{"compound": "KMnH3", "space_group": "P63/mmc, no. 194", "method": "r2SCAN+rVV10", "density [g/cm³]": 2.49, "cohesive energy [eV/atom]": 2.48}